Computed values

| formula | space group | method | result |
|---|---|---|---|
| UAu4Al | F-43m | HISS | volume of the conventional unit cell (24 atoms) 480.5 Å³ |
| Ni2Ag3 | R-3m | DFT-r2SCAN | unit cell volume (hexagonal axes) 218.6 Å³; number of formula units Z 3; volume per atom 14.57 Å³ |